DFT results

In2GeS [I-42d]
functional: r2SCAN+rVV10 and r2SCAN
stiffness coefficient c11: 70.2 GPa
stiffness coefficient c12: 47.6 GPa
stiffness coefficient c13: 44.5 GPa
stiffness coefficient c33: 78.6 GPa
stiffness coefficient c44: 31.2 GPa
stiffness coefficient c66: 33.9 GPa

Sc2MoMn3 [C2/m]
functional: r2SCAN meta-GGA
stiffness coefficient c44: 53.0 GPa
stiffness coefficient c55: 44.6 GPa
stiffness coefficient c66: 44.2 GPa
stiffness coefficient c15: -5.6 GPa
stiffness coefficient c25: -0.1 GPa
stiffness coefficient c35: 8.1 GPa

ScZr3 [P63/mmc]
functional: r2SCAN meta-GGA
stiffness coefficient c11: 154 GPa
stiffness coefficient c12: 46.6 GPa
stiffness coefficient c13: 52.4 GPa
stiffness coefficient c33: 156 GPa
stiffness coefficient c44: 38.9 GPa

Ca5Rh2 [C2/c]
functional: r2SCAN meta-GGA
stiffness coefficient c44: 25.1 GPa
stiffness coefficient c55: 25.1 GPa
stiffness coefficient c66: 17.5 GPa
stiffness coefficient c15: 0.4 GPa
stiffness coefficient c25: -3.3 GPa
stiffness coefficient c35: -2.5 GPa

Mg5PdZn4 [P4/mmm]
functional: r2SCAN meta-GGA
stiffness coefficient c11: 78.3 GPa
stiffness coefficient c12: 58.3 GPa
stiffness coefficient c13: 58.3 GPa
stiffness coefficient c33: 70.9 GPa
stiffness coefficient c44: 57.4 GPa
stiffness coefficient c66: 57.5 GPa

Mn3Ga4 [C2/m]
functional: r2SCAN meta-GGA
stiffness coefficient c46: 10.9 GPa

Fe8Si [I4/mmm]
functional: r2SCAN meta-GGA
remark: elastically unstable
stiffness coefficient c11: 322 GPa
stiffness coefficient c12: 75.7 GPa
stiffness coefficient c13: 117 GPa
stiffness coefficient c33: 261 GPa
stiffness coefficient c44: 56.3 GPa
stiffness coefficient c66: -28.4 GPa

C8H12Li2N2O13 [P21/m]
functional: r2SCAN+rVV10
stiffness coefficient c46: 14.9 GPa